DFT results

r²SCAN+rVV10 gives Cs2RbPtO2 [Pnnm] a calculated energy band gap of 0.28 eV.

DFT (r2SCAN) gives Pt6In8Si [R-3] a calculated energy band gap of 0.00 eV.

DFT (r2SCAN) gives La2Ir4AuSn3 [P-4m2] a CIELAB lightness L* of 76, a CIELAB a* (+ red, − green) of 2, a CIELAB b* (+ yellow, − blue) of -2 and a CIELAB chroma C* of 3.

HSE06 with spin–orbit coupling gives Sb3SeS3 [P-1] a Seebeck coefficient at zero doping and 300 K with 1/τ(E) ∝ DOS(E) of -2 μV/K, a Seebeck coefficient at zero doping and 600 K with 1/τ(E) ∝ DOS(E) of -10 μV/K and a Seebeck coefficient at zero doping and 900 K with 1/τ(E) ∝ DOS(E) of -16 μV/K.

DFT (r2SCAN) gives LuPdIn [P-62m] a bulk modulus B0 of 102 GPa.

r²SCAN+U+rVV10 gives TlMoCl6 [R-3m] a convex hull distance ΔE_hull of 113 meV atom⁻¹, a density of 4.06 g/cm^3 and a spin-orbit-corrected formation energy per atom of -0.956 eV per atom.

r²SCAN+rVV10 predicts that C24H34O2S2 [P-1] has a me* at 2° from b of 3.4 m0 and an electron effective mass me* at 4° from a of 20 m0.

r²SCAN with spin–orbit coupling gives electron carriers in CdI2-type magnesium iodide [P-3m1] a 300 K Seebeck coefficient when doped to 1e+18 carriers per cubic centimeter of -582 μV/K, a 300 K Seebeck coefficient when doped to 1e+19 carriers per cubic centimeter of -385 μV/K, a 300 K Seebeck coefficient when doped to 1e+20 carriers per cubic centimeter of -197 μV/K and a 300 K Seebeck coefficient when doped to 1e+21 carriers per cubic centimeter of -54 μV/K.

DFT (r2SCAN) gives ScMnRhSi2 [I-4m2] a minimum Si–Si interatomic distance of 2.30 angstrom, a nearest-neighbour Mn–Si distance of 2.40 angstrom, a nearest-neighbour Rh–Si distance of 2.40 angstrom and a nearest-neighbour Sc–Si distance of 2.96 angstrom.

r²SCAN+rVV10 gives AgSnSb [F-43m] an enthalpy of formation of 0.12 eV per atom.

r²SCAN+rVV10 shifted to the HSE06 gap predicts that C6H8Cu2I2N2 [P-1] has a direct optical absorption onset E_onset at 1 μm⁻¹ of 3.03 eV, a calculated absorption onset energy minus bandgap of 0.07 eV, a direct optical absorption onset E_onset at 10 μm⁻¹ of 4.06 eV, an α_direct at λ = 589 nm of 0.00 per μm and an ideal PCE at 0.5 μm absorber thickness (direct transitions only) of 3.6 %.

DFT-PBEsol predicts that TiRuCuSn [I-4m2] (in the unit cell of TiRuIrSn) has a calculated energy band gap of 0.00 eV.